DFT results

Q: What does r2SCAN+U+rVV10 give for Fr2MnCl5 (No. 107)?
A: The electron mass (in the ab plane) is 2.6 m_e.

Q: What does r2SCAN+U give for PrFeGe2O7 (P21/c)?
A: The formation energy is -2.33 eV/atom.

Task: estimate the DFT-r2SCAN result for Sr4C3 (P4/mmm) (remark: the magnetic order is undecided).
Answer: largest atomic moment 0.20 μB, magnetisation 0.07 T and size of the spin polarisation at Fermi level 36 %

Task: estimate the DFT-r2SCAN result for NbIn (I4/mmm).
Answer: mean Bader basin volume (Nb) 18.1 Å³ and mean Bader basin volume (In) 24.5 Å³

Task: estimate the DFT-r2SCAN result for Sr3AlN3 (No. 176) (remark: without LO-TO splitting).
Answer: highest zone-center phonon 698 cm-1

Q: What does DFT-PBEsol give for a (100)-oriented film of BaAg3In (~8 Å thick, outermost Ag replaced by Au)?
A: The mean distance to the nearest neighbour is 2.817 Å, the height between the outermost atoms is 5.643 Å and the distance from a replaced site to the nearest atom of the rest of the film is 2.684 Å.

Task: estimate the r2SCAN + spin-orbit coupling result for Ca2Ga2Sn2O9 (No. 60).
Answer: valence spin splitting 0.00 meV, valence spin splitting coefficient α 0.00 eV Å, conduction spin splitting 0.00 meV and conduction spin splitting coefficient α 0.00 eV Å

Q: What does PET-OMat-S (machine-learned potential) give for zirconium dialuminide (ZrAl2) (No. 141) (remark: without LO-TO splitting)?
A: The highest zone-center phonon is 322 cm-1.

Task: estimate the DFT-r2SCAN result for Sr3Mo2N6 (No. 44).
Answer: field gradient Vzz (Mo) -13.4 ×10²¹ V/m², field gradient's asymmetry (Mo) 0.96, quadrupole coupling size (Mo) 7.11 MHz and highest NQR line (Mo) 1.89 MHz

Task: estimate the DFT-r2SCAN result for CaCdGe (No. 189).
Answer: formation energy -0.58 eV/atom

Task: estimate the DFT-r2SCAN result for CsRbZnTe (No. 119).
Answer: lattice constant a 6.229 Å, density 3.996 g/cm³, mean distance to the nearest neighbour 3.815 Å and mean distance from Zn to its 8 nearest neighbours 3.815 Å

Q: What does r2SCAN and PBEsol+U give for MnSc2Se2S2 (Cm)?
A: The elastic constant (C44) is 41.6 GPa, the elastic constant (C55) is 40.4 GPa, the elastic constant (C66) is 22.5 GPa, the elastic constant (C15) is 0.2 GPa, the elastic constant (C25) is 1.3 GPa and the elastic constant (C35) is -0.9 GPa.

Task: estimate the r2SCAN+rVV10 with HSE06 band edges result for Ba3V2O8(0001) with a TiN(100) overlayer (remark: this method failed a lab check: a barrier's change between two metals on one substrate).
Answer: electron barrier 0.414 eV and hole barrier 4.93 eV

Task: estimate the DFT-r2SCAN result for YB4 (P4/mbm).
Answer: plasma energy 3.4 eV, root mean square Fermi speed 0.67 ×10⁶ m/s, coupling weighted logarithmic mean phonon energy 38 meV, coupling weighted root mean square phonon energy 59 meV, lambda times mean square phonon energy 800 meV² and phonon energy below which half of lambda lies 42 meV

Task: estimate the DFT-r2SCAN result for Zr5Ir6In (No. 71).
Answer: wavelength (dip in reflectance) 460 nm and reflectance (dip in reflectance) 47 %

Q: What does DFT-HSE06 give for Zr on Ti's site in Zr3TiO8 (I-42m)?
A: The transition level above valence band (+2/0) is 0.96 eV and the transition level below conduction band (+2/0) is 4.17 eV.